{"formula": "C12H12Cl4CuN2", "sg": "#2", "xc": "DFT-HSE06", "theoretical band gap [eV]": 2.39}
{"formula": "LaGa3O6", "sg": "#33", "xc": "r²SCAN+rVV10", "theoretical band gap [eV]": 3.00}
{"formula": "Ce3Pa2PuP6", "sg": "#12", "xc": "DFT-HSE06", "theoretical band gap [eV]": 0.00}
{"formula": "Al2Te5", "sg": "#12", "xc": "HSE06+D3", "theoretical band gap [eV]": 1.46}
{"formula": "C13H14FIN2", "sg": "#2", "xc": "DFT-HSE06", "theoretical band gap [eV]": 4.16}
{"formula": "Hf2Si", "sg": "#140", "xc": "DFT (LDA)", "theoretical band gap [eV]": 0.00}
{"formula": "LaRuGeSi", "sg": "P21/m", "xc": "DFT-HSE06", "theoretical band gap [eV]": 0.00}
{"formula": "Pd6AgAu", "sg": "P4/mmm", "xc": "DFT-HSE06", "theoretical band gap [eV]": 0.00}
{"formula": "SrV(AsO4)2", "sg": "C2/m", "xc": "DFT-HSE06", "theoretical band gap [eV]": 3.12}
{"formula": "NiMo2O7", "sg": "Pnna", "xc": "r²SCAN+U+rVV10", "theoretical band gap [eV]": 2.42}
{"formula": "NbPtGa", "sg": "#216", "xc": "DFT-PBEsol", "theoretical band gap [eV]": 0.49}
{"formula": "beta-Si3N4", "xc": "DD-RSH-CAM", "theoretical band gap [eV]": 7.00, "measured": "Si3N4 (amorphous): band gap = 5.0 eV (stoichiometric)"}